Simulation summary

crystal & symmetry & functional & remark & E$_f$ [eV atom⁻¹] & lab value \\
\hline
GaInAsBi & #156 & HSE06 & doubtful: it includes the strain energy of another functional's geometry & -0.18 & - \\
rhombohedral bismuth telluride & - & PBE+D3 & - & -0.23 & formation enthalpy = -78.7 kJ/mol, or -0.163 eV/atom (hexagonal, 298 K) \\